Simulation summary

AsNbSi in P4/nmm
functional: PET-OMat-S (machine-learned potential)
volume of the conventional unit cell: 98.59 Å³
number of atoms in the cell: 6
volume per atom: 16.43 Å³

PbS4Se2Sn5 in Amm2
functional: GGA-PBEsol
volume of the conventional unit cell: 597.5 Å³
number of formula units Z: 2
volume per atom: 24.90 Å³

ScZr7 in Immm
functional: GGA-PBEsol
volume of the conventional unit cell (16 atoms): 360.2 Å³
volume per atom: 22.51 Å³

CdCu4O5 in I4/mmm
functional: SevenNet-0 (machine-learned potential)
volume of the conventional unit cell (20 atoms): 210.9 Å³
volume per atom: 10.54 Å³

Ca3PbSn2Te6 in C2/m
functional: PET-OMat-S (machine-learned potential)
volume of the conventional unit cell (Z = 2): 800.7 Å³

C2CaCdO6 in R-3
functional: r²SCAN
volume of the conventional unit cell (hexagonal axes): 356.1 Å³
number of formula units Z: 3

Ba4CrMn4O32S7 in P3
functional: r2SCAN+U
volume of the conventional unit cell (Z = 1): 704.2 Å³

PtSrTi in P4/nmm
functional: LAK
volume of the conventional unit cell (Z = 2): 154.6 Å³
volume per atom: 25.77 Å³